DFT results

compound	space group	method	result
MgRhAsO6	P-31c	r2SCAN meta-GGA	conventional cell volume 187.0 Å³; number of atoms in the cell 18
fcc Ag	-	GGA-PBEsol	conventional cell volume 66.48 Å³; number of atoms in the cell 4
tetragonal Hg$_2$SeTe	#122	MACE-MPA-0 (machine-learned potential)	unit cell volume 544.8 Å³; number of atoms in the cell 16
trigonal Cd$_2$S$_3$SeZn$_2$	#156	RPBE	cell volume (8 atoms) 201.2 Å³; volume per atom 25.14 Å³
orthorhombic HfTaW	#74	PET-MAD-S 1.6 (machine-learned potential)	unit cell volume 229.1 Å³; number of atoms in the cell 12
orthorhombic Ho$_3$Te$_2$	#62	r2SCAN meta-GGA	unit-cell volume 556.6 Å³; number of formula units Z 4
L12 Pt$_3$Ti	-	LAK	cell volume V 62.34 Å³; number of formula units Z 1; volume per atom 15.59 Å³
monoclinic CaNpO$_4$	#12	r2SCAN+U	conventional cell volume (12 atoms) 153.0 Å³
LiZrCu4	F-43m	r2SCAN meta-GGA	volume of the conventional unit cell 331.6 Å³; number of atoms in the cell 24
ScAgO3	Pm-3m	WC	cell volume (5 atoms) 62.74 Å³
TaW3B4	Pmm2	r2SCAN meta-GGA	cell volume 84.40 Å³; number of formula units Z 1
CoRuIr	Cmcm	r2SCAN meta-GGA	volume of the unit cell (12 atoms) 155.8 Å³; volume per atom 12.98 Å³